Calculated properties

compound	symmetry	method	remark	result
Ni (nickel)	I4/mmm, no. 139	SevenNet-l3i5 (machine-learned potential)	-	conventional cell volume 21.73 Å³; number of atoms in the cell 2
Ti$_{3}$InC$_{2}$ MAX phase	-	r2SCAN meta-GGA	-	conventional cell volume (Z = 2) 160.5 Å³
LaTa$_{2}$NbN$_{6}$	Pnma, no. 62	HSE06 hybrid DFT	-	conventional cell volume (Z = 4) 528.4 Å³
BaSr$_{4}$O$_{5}$	R$\bar{3}$m, no. 166	r²SCAN+rVV10	-	conventional cell volume (hexagonal axes, 30 atoms) 531.9 Å³
Mg$_{2}$Cd$_{5}$STe$_{6}$	Cm, no. 8	PET-MAD-S 1.6 (machine-learned potential)	-	conventional cell volume (Z = 2) 926.6 Å³
GdHf$_{6}$NbO$_{16}$	P1, no. 1	r2SCAN meta-GGA	-	conventional cell volume 281.3 Å³; number of formula units Z 1
Gd$_{3}$GaO	P$\bar{4}$m2, no. 115	HSE06 hybrid DFT	-	conventional cell volume 108.2 Å³; number of formula units Z 1
MgBePbSiAs$_{4}$	C2, no. 5	PET-MAD-S 1.6+D3(BJ) (machine-learned potential)	-	conventional cell volume 1111 Å³; number of atoms in the cell 48
TlGaPAs	P3m1, no. 156	DFT (PBEsol)	-	conventional cell volume 99.25 Å³; number of formula units Z 1; volume per atom 24.81 Å³
EuMnAlIn$_{2}$	P4/mmm, no. 123	PET-OMat-S (machine-learned potential)	-	conventional cell volume (5 atoms) 119.2 Å³
CoAgGaSe2S	P1	DFT (PBEsol)	not the ground state	conventional cell volume (Z = 2) 254.5 Å³; volume per atom 21.21 Å³
Y$_{3}$Ru$_{2}$Ga$_{9}$	Immm, no. 71	r2SCAN meta-GGA	-	conventional cell volume (Z = 2) 493.1 Å³
SnSi$_{2}$CO$_{8}$	P$\bar{4}$m2, no. 115	DFT-LDA	-	conventional cell volume 201.3 Å³; number of atoms in the cell 12
SrBiS$_{2}$F	P4/nmm, no. 129	PBE+D3(BJ)	-	conventional cell volume (Z = 2) 225.3 Å³; volume per atom 22.53 Å³
CaPb$_{2}$Te$_{3}$	C2/m, no. 12	DFT (PBEsol)	-	conventional cell volume (24 atoms) 790.6 Å³
La2InAl	P4/mmm	SCAN+rVV10	-	conventional cell volume 115.6 Å³; number of formula units Z 1